With r2SCAN+rVV10, we obtain for Zn4BeS5 [I-4m2] a V/N of 18.3 Å^3/atom. Calculations on Ba₂SrAl₂P₄ (barium strontium aluminum phosphide) [C2/m] with r2SCAN+rVV10 yield an effective mass of electrons of 0.37 m0. Calculations on the P6/mmm YSi₂(10-10)/Ia-3 Mg₃P₂(110) interface, coincidence cell 2 with r2SCAN+rVV10 yield a minimum distance across the interface d_min of 2.31 Å and an interfacial dipole energy of 1.14 eV. Calculations on HfRuCoP₂ (hafnium ruthenium cobalt phosphide) [I-4m2] with PET-OMat-S (machine-learned potential) (remark: without LO-TO splitting) yield a top zone-centre optical mode of 528 cm⁻¹.